Q: What does DFT (PBEsol) give for cubic ordered Hg0.75Cd0.25Te (P-43m, no. 215) (temperature: 300)?
A: The 4ph share of the total scattering rate of heat-carrying phonons in a PBEsol phonon BTE calculation at room temperature is 46.3 % and the mean free path at which the normalised cumulative κph reaches 0.5 at room temperature in PBEsol BTE calculations is 49.9 nm.